We ran r2SCAN on CuAu-ordered CuAlS<sub>2</sub> and found that its isochoric heat capacity (50 K) is 20.4 J/(mol K), its isochoric heat capacity (100 K) is 44.8 J/(mol K), its isochoric heat capacity (200 K) is 74.4 J/(mol K), its isochoric heat capacity (298 K) is 86.4 J/(mol K), its isochoric heat capacity (600 K) is 96.0 J/(mol K) and its isochoric heat capacity (1000 K) is 98.4 J/(mol K).

We ran r²SCAN+U on Fe1 K2 O7 P2 (P-42<sub>1</sub>m) and found that its isochoric heat capacity (50 K) is 53 J/(mol K), its isochoric heat capacity (100 K) is 110 J/(mol K), its isochoric heat capacity (200 K) is 173 J/(mol K), its isochoric heat capacity (298 K) is 210 J/(mol K), its isochoric heat capacity (600 K) is 264 J/(mol K) and its isochoric heat capacity (1000 K) is 284 J/(mol K).

When Al10 Ba3 O20 Pd1 (C2/m) is calculated with r2SCAN, the isochoric heat capacity (50 K) is 78 J/(mol K), the isochoric heat capacity (100 K) is 207 J/(mol K), the isochoric heat capacity (200 K) is 435 J/(mol K), the isochoric heat capacity (298 K) is 581 J/(mol K), the isochoric heat capacity (600 K) is 758 J/(mol K) and the isochoric heat capacity (1000 K) is 813 J/(mol K).

We ran r2SCAN on Cu1 S2 Y1 (P2/m) and found that its isochoric heat capacity (50 K) is 25.6 J/(mol K), its isochoric heat capacity (100 K) is 57.2 J/(mol K), its isochoric heat capacity (200 K) is 84.0 J/(mol K), its isochoric heat capacity (298 K) is 92.0 J/(mol K), its isochoric heat capacity (600 K) is 97.6 J/(mol K) and its isochoric heat capacity (1000 K) is 99.2 J/(mol K).

When Li9 N1 S3 (Pm-3m) is calculated with r2SCAN, the isochoric heat capacity (50 K) is 22 J/(mol K), the isochoric heat capacity (100 K) is 94 J/(mol K), the isochoric heat capacity (200 K) is 207 J/(mol K), the isochoric heat capacity (298 K) is 259 J/(mol K), the isochoric heat capacity (600 K) is 306 J/(mol K) and the isochoric heat capacity (1000 K) is 317 J/(mol K).

When S1 Te1 (P1) is calculated with r²SCAN+rVV10, the isochoric heat capacity (50 K) is 20.6 J/(mol K), the isochoric heat capacity (100 K) is 33.8 J/(mol K), the isochoric heat capacity (200 K) is 43.8 J/(mol K), the isochoric heat capacity (298 K) is 46.8 J/(mol K), the isochoric heat capacity (600 K) is 49.0 J/(mol K) and the isochoric heat capacity (1000 K) is 49.6 J/(mol K).

When Ag1 Na1 O1 (I4/mmm) is calculated with r2SCAN, the isochoric heat capacity (50 K) is 19.5 J/(mol K), the isochoric heat capacity (100 K) is 37.8 J/(mol K), the isochoric heat capacity (200 K) is 57.3 J/(mol K), the isochoric heat capacity (298 K) is 65.1 J/(mol K), the isochoric heat capacity (600 K) is 72.0 J/(mol K) and the isochoric heat capacity (1000 K) is 73.8 J/(mol K).

When B3 Li5 Na4 O9 (C2/c) is calculated with r2SCAN, the isochoric heat capacity (50 K) is 46 J/(mol K), the isochoric heat capacity (100 K) is 143 J/(mol K), the isochoric heat capacity (200 K) is 277 J/(mol K), the isochoric heat capacity (298 K) is 355 J/(mol K), the isochoric heat capacity (600 K) is 458 J/(mol K) and the isochoric heat capacity (1000 K) is 496 J/(mol K).

When Cr<sub>2</sub>AlC MAX phase is calculated with r2SCAN, the isochoric heat capacity (50 K) is 4.4 J/(mol K), the isochoric heat capacity (100 K) is 26.8 J/(mol K), the isochoric heat capacity (200 K) is 60.8 J/(mol K), the isochoric heat capacity (298 K) is 76.8 J/(mol K), the isochoric heat capacity (600 K) is 92.8 J/(mol K) and the isochoric heat capacity (1000 K) is 97.2 J/(mol K). In experiments on Cr2AlC (P63/mmc), the heat capacity is 84 J/(mol K) (ceramic, 298 K).

We ran r2SCAN on Cu2MgSiSe3S (Cm) and found that its isochoric heat capacity (50 K) is 58.4 J/(mol K), its isochoric heat capacity (100 K) is 114.4 J/(mol K), its isochoric heat capacity (200 K) is 164.8 J/(mol K), its isochoric heat capacity (298 K) is 181.6 J/(mol K), its isochoric heat capacity (600 K) is 194.4 J/(mol K) and its isochoric heat capacity (1000 K) is 197.6 J/(mol K).

When Hf1 Mn1 O6 Sr2 (I4/m) is calculated with r²SCAN+U, the isochoric heat capacity (50 K) is 35 J/(mol K), the isochoric heat capacity (100 K) is 92 J/(mol K), the isochoric heat capacity (200 K) is 163 J/(mol K), the isochoric heat capacity (298 K) is 198 J/(mol K), the isochoric heat capacity (600 K) is 233 J/(mol K) and the isochoric heat capacity (1000 K) is 243 J/(mol K).

When C6 Ti5 V1 (C2/m) is calculated with r2SCAN, the isochoric heat capacity (50 K) is 7 J/(mol K), the isochoric heat capacity (100 K) is 49 J/(mol K), the isochoric heat capacity (200 K) is 144 J/(mol K), the isochoric heat capacity (298 K) is 204 J/(mol K), the isochoric heat capacity (600 K) is 269 J/(mol K) and the isochoric heat capacity (1000 K) is 288 J/(mol K).

When CuOsCl6 (C2/m) is calculated with r²SCAN+rVV10, the isochoric heat capacity (50 K) is 59.2 J/(mol K), the isochoric heat capacity (100 K) is 116.0 J/(mol K), the isochoric heat capacity (200 K) is 168.0 J/(mol K), the isochoric heat capacity (298 K) is 184.0 J/(mol K), the isochoric heat capacity (600 K) is 195.2 J/(mol K) and the isochoric heat capacity (1000 K) is 198.4 J/(mol K).

We ran r²SCAN+rVV10 on K3 S4 V1 (Pnma) and found that its isochoric heat capacity (50 K) is 68.8 J/(mol K), its isochoric heat capacity (100 K) is 125.6 J/(mol K), its isochoric heat capacity (200 K) is 167.2 J/(mol K), its isochoric heat capacity (298 K) is 181.6 J/(mol K), its isochoric heat capacity (600 K) is 194.4 J/(mol K) and its isochoric heat capacity (1000 K) is 197.6 J/(mol K).

When Cu1 S7 Si1 Tb3 (P6<sub>3</sub>) is calculated with r2SCAN, the isochoric heat capacity (50 K) is 71 J/(mol K), the isochoric heat capacity (100 K) is 156 J/(mol K), the isochoric heat capacity (200 K) is 238 J/(mol K), the isochoric heat capacity (298 K) is 266 J/(mol K), the isochoric heat capacity (600 K) is 290 J/(mol K) and the isochoric heat capacity (1000 K) is 296 J/(mol K).

When Ru2CrGe (Fm-3m) is calculated with r2SCAN, the isochoric heat capacity (50 K) is 13.6 J/(mol K), the isochoric heat capacity (100 K) is 50.4 J/(mol K), the isochoric heat capacity (200 K) is 82.4 J/(mol K), the isochoric heat capacity (298 K) is 91.2 J/(mol K), the isochoric heat capacity (600 K) is 97.6 J/(mol K) and the isochoric heat capacity (1000 K) is 98.8 J/(mol K).

When Au2 O4 Pd1 (P4/ncc) is calculated with r2SCAN, the isochoric heat capacity (50 K) is 26.6 J/(mol K), the isochoric heat capacity (100 K) is 64.4 J/(mol K), the isochoric heat capacity (200 K) is 109.2 J/(mol K), the isochoric heat capacity (298 K) is 134.4 J/(mol K), the isochoric heat capacity (600 K) is 161.7 J/(mol K) and the isochoric heat capacity (1000 K) is 170.1 J/(mol K).

We ran r2SCAN on Ge1 Ni1 Pt2 (Fmmm) and found that its isochoric heat capacity (50 K) is 37.2 J/(mol K), its isochoric heat capacity (100 K) is 71.2 J/(mol K), its isochoric heat capacity (200 K) is 90.8 J/(mol K), its isochoric heat capacity (298 K) is 95.6 J/(mol K), its isochoric heat capacity (600 K) is 98.8 J/(mol K) and its isochoric heat capacity (1000 K) is 99.2 J/(mol K).

We ran r2SCAN on InHf3F15 (R-3c) and found that its isochoric heat capacity (50 K) is 65 J/(mol K), its isochoric heat capacity (100 K) is 179 J/(mol K), its isochoric heat capacity (200 K) is 327 J/(mol K), its isochoric heat capacity (298 K) is 393 J/(mol K), its isochoric heat capacity (600 K) is 450 J/(mol K) and its isochoric heat capacity (1000 K) is 466 J/(mol K).

We ran r2SCAN on TaVC2 (R-3m) and found that its isochoric heat capacity (50 K) is 10.4 J/(mol K), its isochoric heat capacity (100 K) is 29.6 J/(mol K), its isochoric heat capacity (200 K) is 55.2 J/(mol K), its isochoric heat capacity (298 K) is 72.0 J/(mol K), its isochoric heat capacity (600 K) is 90.8 J/(mol K) and its isochoric heat capacity (1000 K) is 96.4 J/(mol K).

We ran r2SCAN on RbReO4 (I41/a) and found that its isochoric heat capacity (50 K) is 47.4 J/(mol K), its isochoric heat capacity (100 K) is 73.2 J/(mol K), its isochoric heat capacity (200 K) is 99.6 J/(mol K), its isochoric heat capacity (298 K) is 114.6 J/(mol K), its isochoric heat capacity (600 K) is 135.6 J/(mol K) and its isochoric heat capacity (1000 K) is 144.0 J/(mol K).

When Hf1 La2 O5 (Pnma) is calculated with r2SCAN, the isochoric heat capacity (50 K) is 32.0 J/(mol K), the isochoric heat capacity (100 K) is 80.0 J/(mol K), the isochoric heat capacity (200 K) is 136.8 J/(mol K), the isochoric heat capacity (298 K) is 163.2 J/(mol K), the isochoric heat capacity (600 K) is 188.8 J/(mol K) and the isochoric heat capacity (1000 K) is 195.2 J/(mol K).

We ran r2SCAN on S2 Zr1 (P2<sub>1</sub>/m) and found that its isochoric heat capacity (50 K) is 12.3 J/(mol K), its isochoric heat capacity (100 K) is 35.1 J/(mol K), its isochoric heat capacity (200 K) is 59.4 J/(mol K), its isochoric heat capacity (298 K) is 67.2 J/(mol K), its isochoric heat capacity (600 K) is 72.9 J/(mol K) and its isochoric heat capacity (1000 K) is 74.1 J/(mol K). When S2 Zr1 (P-3m1) is measured, the heat capacity is 68.8 J/(mol K) (298 K).

When pyrite-type RhS<sub>2</sub> is calculated with r2SCAN, the isochoric heat capacity (50 K) is 11.7 J/(mol K), the isochoric heat capacity (100 K) is 35.4 J/(mol K), the isochoric heat capacity (200 K) is 59.7 J/(mol K), the isochoric heat capacity (298 K) is 67.2 J/(mol K), the isochoric heat capacity (600 K) is 72.9 J/(mol K) and the isochoric heat capacity (1000 K) is 74.1 J/(mol K).